According to rev-vdW-DF2, CuSe2O5 (C2/c) (remark: not the ground state) has a conventional cell volume (Z = 4) of 442.0 Å³.
At the r2SCAN meta-GGA level, manganese cobalt germanide (MnCoGe₄) (I4/m, no. 87) shows a conventional cell volume (Z = 4) of 362.9 Å³.
At the r2SCAN meta-GGA level, LiNdSn2 (Cmcm) shows a conventional cell volume (Z = 4) of 389.3 Å³.
At the r²SCAN+rVV10 level, beryllium aluminum telluride (BeAl₂Te₄) (I4̄, no. 82) shows a conventional cell volume of 401.5 Å³, a number of atoms in the cell of 14 and a volume per atom of 28.68 Å³.
At the MACE-MPA-0 (machine-learned potential) level, platinum palladium nickel silicide (Pt₄PdNi₃Si₈) (Pm, no. 6) shows a conventional cell volume (Z = 1) of 225.1 Å³ and a volume per atom of 14.07 Å³.
According to DFT (PBEsol), intermetallic Fe₃Al₂Sn (P3̄m1, no. 164) has a conventional cell volume of 75.05 Å³ and a number of atoms in the cell of 6.
At the r2SCAN meta-GGA level, B3 magnesium selenide shows a conventional cell volume of 209.4 Å³, a number of atoms in the cell of 8 and a volume per atom of 26.18 Å³.
According to DFT (PBEsol), potassium silver carbide (KAgC₂) (P4/mmm, no. 123) has a conventional cell volume (4 atoms) of 92.59 Å³.